Computed values

SrAu₄ZnAl₂ in R3̄m by DFT-r2SCAN -> free-carrier plasma frequency 5.77 eV, Fermi velocity v_F (rms) 8.86 ×10⁵ m/s, resistivity–mean free path product (ρλ) 14.1 ×10⁻¹⁶ Ω m², ħω_p,min 3.28 eV, ω_p,max 6.67 eV, ρλ product along the best axis 11.2 ×10⁻¹⁶ Ω m²
Sc8Hf2Zr in C2/m by DFT-r2SCAN -> free-carrier plasma frequency 1.69 eV, Fermi velocity v_F (rms) 1.57 ×10⁵ m/s, resistivity–mean free path product (ρλ) 29.4 ×10⁻¹⁶ Ω m², ħω_p,min 1.44 eV, ω_p,max 1.84 eV, ρλ product along the best axis 23.4 ×10⁻¹⁶ Ω m²
Hf₂Co₂Ag in P4/mbm by DFT-r2SCAN -> free-carrier plasma frequency 2.91 eV, Fermi velocity v_F (rms) 2.77 ×10⁵ m/s, resistivity–mean free path product (ρλ) 17.6 ×10⁻¹⁶ Ω m², ħω_p,min 2.91 eV, ω_p,max 2.93 eV, ρλ product along the best axis 17.5 ×10⁻¹⁶ Ω m²
Pd6Ga2Sb in P-62m by DFT-r2SCAN -> free-carrier plasma frequency 4.98 eV, Fermi velocity v_F (rms) 6.52 ×10⁵ m/s, resistivity–mean free path product (ρλ) 13.9 ×10⁻¹⁶ Ω m², ħω_p,min 4.84 eV, ω_p,max 5.26 eV, ρλ product along the best axis 12.0 ×10⁻¹⁶ Ω m²
Ta₄CuB in P4/mcc by DFT-r2SCAN -> free-carrier plasma frequency 3.58 eV, Fermi velocity v_F (rms) 3.76 ×10⁵ m/s, resistivity–mean free path product (ρλ) 15.6 ×10⁻¹⁶ Ω m², ħω_p,min 2.74 eV, ω_p,max 4.84 eV, ρλ product along the best axis 9.38 ×10⁻¹⁶ Ω m²
Ba₃In₈Sn₃ in Immm by DFT-r2SCAN -> free-carrier plasma frequency 3.45 eV, Fermi velocity v_F (rms) 6.24 ×10⁵ m/s, resistivity–mean free path product (ρλ) 27.6 ×10⁻¹⁶ Ω m², ħω_p,min 3.07 eV, ω_p,max 3.78 eV, ρλ product along the best axis 22.8 ×10⁻¹⁶ Ω m²
LiPtGa2 in Fm-3m by DFT-r2SCAN -> free-carrier plasma frequency 7.44 eV, Fermi velocity v_F (rms) 11.9 ×10⁵ m/s, resistivity–mean free path product (ρλ) 10.9 ×10⁻¹⁶ Ω m²
NiPt5Sb in P4/mmm by DFT-r2SCAN -> free-carrier plasma frequency 4.04 eV, Fermi velocity v_F (rms) 4.15 ×10⁵ m/s, resistivity–mean free path product (ρλ) 14.5 ×10⁻¹⁶ Ω m², ħω_p,min 4.03 eV, ω_p,max 4.06 eV, ρλ product along the best axis 14.3 ×10⁻¹⁶ Ω m²